TiTa₅Mn₄ [#123]
functional: r2SCAN
shortest Ta–Mn bond length: 2.63 Å
shortest Ti–Ta bond length: 2.84 Å